DFT results

## MgPbSe₂ (No. 12)
PET-OMat-S (machine-learned potential) results
unit cell volume: 616.4 Å³
number of atoms in the cell: 24
volume per atom: 25.68 Å³

## Lu₃GeN₃O₂ (No. 42)
DFT (PBEsol) results
unit cell volume: 848.1 Å³
number of atoms in the cell: 72

## AgCuIn (No. 107)
HSE06 hybrid DFT results
unit cell volume (6 atoms): 103.3 Å³

## TeSePtS₆ (No. 8)
r2SCAN+D3(BJ) results
unit cell volume: 396.3 Å³
number of atoms in the cell: 18